Computed values

We ran r2SCAN on C$_{4}$NbV$_{3}$ [Pm-3m, No. 221] and found that its calculated band gap E$_{g}$ is 0.00 eV.
When Au$_{3}$CaIn$_{3}$Y$_{2}$ [Amm2, No. 38] is calculated with r2SCAN, the imaginary part of the dielectric constant due to interband transitions at 0.5 eV is 21, the imaginary part of the dielectric constant due to interband transitions at 0.75 eV is 14, the imaginary part of the dielectric constant due to interband transitions at 1 eV is 32, the imaginary part of the dielectric constant due to interband transitions at 1.25 eV is 42, the imaginary part of the dielectric constant due to interband transitions at 1.5 eV is 32 and the imaginary part of the dielectric constant due to interband transitions at 2 eV is 22.
We ran r2SCAN on ordered ScGa$_{0.8}$Al$_{0.2}$ [P4/mmm, No. 123] and found that its real part of the relative permittivity at 633 nm is -1.7 and its optical dielectric constant (imaginary part, 633 nm) is 28.
We ran r2SCAN+U+rVV10 on Cl$_{8}$CrGe$_{2}$Tl [P-3, No. 147] and found that its V$_{zz}$ at the Tl nucleus is -8.29 ×10²¹ V/m², its η$_{Q}$(Tl) is 0.00, its V$_{zz}$ at the Cr nucleus is -0.193 ×10²¹ V/m², its η$_{Q}$(Cr) is 0.00, its abs(C$_{Q}$) for Cr is 0.699 MHz and its frequency of the uppermost Cr NQR line is 0.350 MHz.
We ran r2SCAN with spin–orbit coupling on Ca4Sb2S [I-42d] and found that its Seebeck coefficient at zero doping and 900 K with 1/τ(E) ∝ DOS(E) is 706 uV/K.
When holes in Rb3Nb(O2)4 [I-42m] is calculated with r2SCAN with spin–orbit coupling (remark: The holes are so heavy that they may hop rather than move in bands, which the calculation assumes), the thermoelectric power (TEP) at 600 K with doping of 1e+18 per cubic centimetre is 798 uV/K, the thermoelectric power (TEP) at 600 K with doping of 1e+19 per cubic centimetre is 600 uV/K, the thermoelectric power (TEP) at 600 K with doping of 1e+20 per cubic centimetre is 401 uV/K and the thermoelectric power (TEP) at 600 K with doping of 1e+21 per cubic centimetre is 202 uV/K.
When AgAlSTe [Cc, No. 9] (for T = 300 K) is calculated with r2SCAN+rVV10, the phonon frequency below which 50% of the heat is carried is 26 cm^-1 and the phonon frequency below which 90% of the heat is carried is 186 cm^-1.
When Au$_{2}$BiIn [P-1, No. 2] is calculated with PBEsol, the mean atomic volume is 23.4 Å^3/atom.